DFT results

At the r²SCAN level, rhombohedral B13C2 (remark: metallic, and in good metals electrons carry most of the heat) shows an electronic thermal conductivity by Wiedemann Franz at 300 K of 16 W/(m K), a bulk over shear modulus of 1.40, a longitudinal sound speed of 13.5 km/s, a transverse sound speed of 8.19 km/s, a mean sound speed of 9.05 km/s, a Debye temperature of 1381 K and a minimum lattice thermal conductivity of 4.4 W/(m K).
According to r²SCAN, tetragonal LaCu2P2 [I4/mmm] (remark: metallic, and in good metals electrons carry most of the heat) has an electronic thermal conductivity by Wiedemann Franz at 300 K of 24 W/(m K), a bulk over shear modulus of 2.36, a longitudinal sound speed of 5.03 km/s, a transverse sound speed of 2.62 km/s, a mean sound speed of 2.93 km/s, a Debye temperature of 339 K and a minimum lattice thermal conductivity of 0.86 W/(m K).
According to r²SCAN, tetragonal MoSi [P4/nmm] (remark: metallic, and in good metals electrons carry most of the heat) has an electronic thermal conductivity by Wiedemann Franz at 300 K of 45 W/(m K), a bulk over shear modulus of 1.48, a longitudinal sound speed of 7.75 km/s, a transverse sound speed of 4.62 km/s, a mean sound speed of 5.12 km/s, a Debye temperature of 633 K and a minimum lattice thermal conductivity of 1.6 W/(m K).
At the r²SCAN level, La2Ni2GeSi [P-6m2] (remark: metallic, and in good metals electrons carry most of the heat) shows an electronic thermal conductivity by Wiedemann Franz at 300 K (PBEsol) of 13 W/(m K), a bulk over shear modulus of 3.09, a longitudinal sound speed of 4.53 km/s, a transverse sound speed of 2.15 km/s, a mean sound speed of 2.42 km/s, a Debye temperature of 261 K and a minimum lattice thermal conductivity of 0.65 W/(m K).
According to r²SCAN, B2 AuZn [Pm-3m] (remark: metallic, and in good metals electrons carry most of the heat) has an electronic thermal conductivity by Wiedemann Franz at 300 K of 70 W/(m K), a bulk over shear modulus of 6.06, a longitudinal sound speed of 3.46 km/s, a transverse sound speed of 1.27 km/s, a mean sound speed of 1.44 km/s, a Debye temperature of 172 K and a minimum lattice thermal conductivity of 0.53 W/(m K).
At the r²SCAN level, hexagonal BaAu5 [P6/mmm] (remark: metallic, and in good metals electrons carry most of the heat) shows an electronic thermal conductivity by Wiedemann Franz at 300 K of 27 W/(m K), a bulk over shear modulus of 5.45, a longitudinal sound speed of 2.87 km/s, a transverse sound speed of 1.10 km/s, a mean sound speed of 1.25 km/s, a Debye temperature of 132 K and a minimum lattice thermal conductivity of 0.36 W/(m K).
According to r2SCAN+rVV10, NdSb2 [Cmce] (remark: metallic, and in good metals electrons carry most of the heat) has an electronic thermal conductivity by Wiedemann Franz at 300 K (r2SCAN) of 19 W/(m K), a bulk over shear modulus of 1.89, a longitudinal sound speed of 3.83 km/s, a transverse sound speed of 2.13 km/s, a mean sound speed of 2.37 km/s, a Debye temperature of 229 K and a minimum lattice thermal conductivity of 0.47 W/(m K).
At the r²SCAN level, tetragonal AgAu5Ga [P4/mmm] (remark: metallic, and in good metals electrons carry most of the heat) shows an electronic thermal conductivity by Wiedemann Franz at 300 K of 96 W/(m K), a bulk over shear modulus of 6.77, a longitudinal sound speed of 3.16 km/s, a transverse sound speed of 1.11 km/s, a mean sound speed of 1.26 km/s, a Debye temperature of 143 K and a minimum lattice thermal conductivity of 0.44 W/(m K).
According to r²SCAN, orthorhombic LaNi2AsN [Cmcm] (remark: metallic, and in good metals electrons carry most of the heat) has an electronic thermal conductivity by Wiedemann Franz at 300 K of 19 W/(m K), a bulk over shear modulus of 1.89, a longitudinal sound speed of 5.67 km/s, a transverse sound speed of 3.16 km/s, a mean sound speed of 3.52 km/s, a Debye temperature of 429 K and a minimum lattice thermal conductivity of 1.1 W/(m K).
According to r²SCAN, hexagonal Zr3Ni2IrZn3 [P-62m] (remark: metallic, and in good metals electrons carry most of the heat) has an electronic thermal conductivity by Wiedemann Franz at 300 K of 13 W/(m K), a bulk over shear modulus of 2.94, a longitudinal sound speed of 4.91 km/s, a transverse sound speed of 2.37 km/s, a mean sound speed of 2.67 km/s, a Debye temperature of 316 K and a minimum lattice thermal conductivity of 0.85 W/(m K).
At the r²SCAN level, hexagonal Hf3GeC2 [P63/mmc] (remark: metallic, and in good metals electrons carry most of the heat) shows an electronic thermal conductivity by Wiedemann Franz at 300 K of 40 W/(m K), a bulk over shear modulus of 1.42, a longitudinal sound speed of 5.50 km/s, a transverse sound speed of 3.31 km/s, a mean sound speed of 3.66 km/s, a Debye temperature of 444 K and a minimum lattice thermal conductivity of 1.1 W/(m K).
At the r²SCAN level, hexagonal HoPtSn [P-62m] (remark: metallic, and in good metals electrons carry most of the heat) shows an electronic thermal conductivity by Wiedemann Franz at 300 K of 24 W/(m K), a bulk over shear modulus of 2.02, a longitudinal sound speed of 4.05 km/s, a transverse sound speed of 2.21 km/s, a mean sound speed of 2.47 km/s, a Debye temperature of 265 K and a minimum lattice thermal conductivity of 0.61 W/(m K).
According to r²SCAN, orthorhombic Sc2ZrN3 [Immm] (remark: metallic, and in good metals electrons carry most of the heat) has an electronic thermal conductivity by Wiedemann Franz at 300 K of 66 W/(m K), a bulk over shear modulus of 1.31, a longitudinal sound speed of 9.34 km/s, a transverse sound speed of 5.74 km/s, a mean sound speed of 6.34 km/s, a Debye temperature of 834 K and a minimum lattice thermal conductivity of 2.3 W/(m K).
According to r²SCAN, cubic Ta3Rh [Pm-3n] (remark: metallic, and in good metals electrons carry most of the heat) has an electronic thermal conductivity by Wiedemann Franz at 300 K of 34 W/(m K), a bulk over shear modulus of 2.01, a longitudinal sound speed of 5.00 km/s, a transverse sound speed of 2.74 km/s, a mean sound speed of 3.05 km/s, a Debye temperature of 353 K and a minimum lattice thermal conductivity of 0.88 W/(m K).
According to r²SCAN, Fe2P-type Pd2Ge (at 300 K) (remark: metallic, and in good metals electrons carry most of the heat; the lattice part leaves out scattering by electrons, so may be too high) has an electronic thermal conductivity by Wiedemann Franz at 300 K of 44 W/(m K), a lattice thermal conductivity of 1.1 W/(m K), an isotopically pure lattice thermal conductivity of 1.1 W/(m K), a lattice thermal conductivity in 100 nm grains of 1.0 W/(m K), a lattice thermal diffusivity of 0.43 mm²/s, an isochoric heat capacity of 2.63 MJ/(m³ K) and a heat capacity weighted anharmonic linewidth percent of frequency of 7.0.
According to r²SCAN, tetragonal LaNi2GeAs [P4/nmm] (remark: metallic, and in good metals electrons carry most of the heat) has an electronic thermal conductivity by Wiedemann Franz at 300 K of 29 W/(m K), a bulk over shear modulus of 2.00, a longitudinal sound speed of 5.12 km/s, a transverse sound speed of 2.80 km/s, a mean sound speed of 3.12 km/s, a Debye temperature of 362 K and a minimum lattice thermal conductivity of 0.91 W/(m K).
According to r²SCAN, monoclinic Th3B2C3 [P2/m] (remark: metallic, and in good metals electrons carry most of the heat) has an electronic thermal conductivity by Wiedemann Franz at 300 K of 15 W/(m K), a bulk over shear modulus of 1.55, a longitudinal sound speed of 4.92 km/s, a transverse sound speed of 2.90 km/s, a mean sound speed of 3.21 km/s, a Debye temperature of 378 K and a minimum lattice thermal conductivity of 0.93 W/(m K).
According to r²SCAN, BaIr2GaAs [I4mm] (remark: metallic, and in good metals electrons carry most of the heat) has an electronic thermal conductivity by Wiedemann Franz at 300 K of 29 W/(m K), a bulk over shear modulus of 1.54, a longitudinal sound speed of 3.71 km/s, a transverse sound speed of 2.19 km/s, a mean sound speed of 2.43 km/s, a Debye temperature of 261 K and a minimum lattice thermal conductivity of 0.59 W/(m K).
At the r²SCAN level, hexagonal Zr6Si2B [P-62m] (remark: metallic, and in good metals electrons carry most of the heat) shows an electronic thermal conductivity by Wiedemann Franz at 300 K of 11 W/(m K), a bulk over shear modulus of 1.66, a longitudinal sound speed of 6.26 km/s, a transverse sound speed of 3.62 km/s, a mean sound speed of 4.02 km/s, a Debye temperature of 450 K and a minimum lattice thermal conductivity of 1.1 W/(m K).
At the r²SCAN level, hexagonal CuIn [P6/mmm] (remark: metallic, and in good metals electrons carry most of the heat) shows an electronic thermal conductivity by Wiedemann Franz at 300 K of 85 W/(m K), a bulk over shear modulus of 2.38, a longitudinal sound speed of 4.14 km/s, a transverse sound speed of 2.15 km/s, a mean sound speed of 2.40 km/s, a Debye temperature of 271 K and a minimum lattice thermal conductivity of 0.67 W/(m K).